Formula	Space group	Functional	Result
In2NbCl4F2	C2/m	r2SCAN+rVV10	energy offset ΔE to the next same-spin valence band 1.31 eV
SrZnF6	P-1	r²SCAN	energy offset ΔE to the next same-spin valence band 0.57 eV; separation of the valence-band edges of the two spin channels 0.23 eV